Computed values

Formula	Symmetry	Method	ΔE_ads of undissociated H2O at the RPBE level [eV]
Ba2Pt(0001) surface	R-3m, #166	RPBE	-0.29